Computed values

DFT-r2SCAN gives Cs$_{2}$SbO$_{6}$As (P2$_{1}$/m, no. 11) a magnetization M of 0.00 Bohr magnetons per atom.
DFT-PBE predicts that AlOs$_{2}$Si (Fm-3m, no. 225) has a magnetization M of 0.00 Bohr magnetons per atom.
DFT-PBEsol predicts that Bi$_{2}$BaO$_{4}$ (C2/m, no. 12) has a magnetization M of 0.00 Bohr magnetons per atom.
DFT-r2SCAN predicts that Ba2SrSi (I-4) has a magnetization M of 0.37 Bohr magnetons per atom.
DFT-r2SCAN gives LaTaON2 (Cc) a magnetization M of 0.00 Bohr magnetons per atom.
DFT-r2SCAN gives Al$_{2}$Zn$_{4}$CaGe$_{2}$ (P4/mmm, no. 123) a magnetization M of 0.00 Bohr magnetons per atom.
r2SCAN+rVV10 predicts that BiSn (Fm-3m, no. 225) has a magnetization M of 0.00 Bohr magnetons per atom.
DFT-r2SCAN gives AlGa$_{7}$Be$_{3}$I$_{16}$ (P1, no. 1) a magnetization M of 0.00 Bohr magnetons per atom.
DFT-PBE gives Li2AuTl (F-43m) a magnetization M of 0.00 Bohr magnetons per atom.
r2SCAN+rVV10 gives CaTl$_{2}$O$_{2}$ (R-3m, no. 166) a magnetization M of 0.00 Bohr magnetons per atom.
DFT-r2SCAN predicts that caesium tetrafluoroargentate(III) (P-62m, no. 189) has a magnetization M of 0.00 Bohr magnetons per atom.
DFT-r2SCAN gives Sn$_{3}$Pt$_{2}$NiMg$_{3}$ (I-4m2, no. 119) a magnetization M of 0.00 Bohr magnetons per atom.
HSE03 gives VTi$_{3}$ZrN$_{5}$ (I4mm, no. 107) a magnetization M of 0.15 Bohr magnetons per atom.
DFT-r2SCAN predicts that Al$_{6}$MgSiC$_{4}$O$_{4}$ (Pm, no. 6) has a magnetization M of 0.00 Bohr magnetons per atom.
r2SCAN+rVV10 predicts that RbBS8 (C2) has a magnetization M of 0.00 Bohr magnetons per atom.
DFT-r2SCAN gives Ti3CuC (Pm-3m) a magnetization M of 0.00 Bohr magnetons per atom.
DFT-PBEsol gives MoZr$_{3}$Sb$_{2}$ (P-4m2, no. 115) a magnetization M of 0.00 Bohr magnetons per atom.
DFT-r2SCAN gives RhAg$_{2}$TlF$_{6}$ (R-3, no. 148) a magnetization M of 0.00 Bohr magnetons per atom.
DFT-PBE predicts that PtSrSi (P6$_{3}$/mmc, no. 194) has a magnetization M of 0.00 Bohr magnetons per atom.
r2SCAN+D3 gives RbAgCl3 (I4/mmm) a magnetization M of 0.00 Bohr magnetons per atom.
DFT-PBE gives Pb3SiO5 (P21) a magnetization M of 0.00 Bohr magnetons per atom.
r2SCAN+rVV10 gives NbHfBa$_{2}$O$_{6}$ (P4/mmm, no. 123) a magnetization M of 0.09 Bohr magnetons per atom.
optB86b-vdW gives Os$_{2}$LiO$_{2}$Br$_{4}$ (Cm, no. 8) a magnetization M of 0.00 Bohr magnetons per atom.
DFT-r2SCAN predicts that AlCu$_{2}$Mo (F-43m, no. 216) has a magnetization M of 0.51 Bohr magnetons per atom.